First-principles data

We ran HSE on Ni on Sr's site in beta-SrCN2 (R-3m) and found that its transition level above valence band (+1/0) is 0.11 eV, its transition level below conduction band (+1/0) is 4.28 eV, its transition level above valence band (0/-1) is 2.75 eV, its transition level below conduction band (0/-1) is 1.63 eV, its transition level above valence band (-1/-2) is 4.27 eV and its transition level below conduction band (-1/-2) is 0.11 eV.
When monoclinic FePO4 (#14) is calculated with r²SCAN+U, the electron density of states mass is 27 m_e, the effective density of conduction states at 300 K is 3.5e+21 per cm³, the distance to the next conduction band of its spin is 0.00 eV, the hole mass is 13 m_e, the hole density of states mass is 12 m_e and the effective density of valence states at 300 K is 1e+21 per cm³.
We ran r²SCAN on the (100) surface of cubic MgCu4Sb (#216) and found that its work function is 4.49 eV.
When the OsSb2 (010)/hexagonal MoTe2 (0001) interface, fit 2 is calculated with r²SCAN+rVV10 with HSE06 band edges, the valence offset (film less substrate) is -0.207 eV and the conduction offset (film less substrate) is -0.530 eV.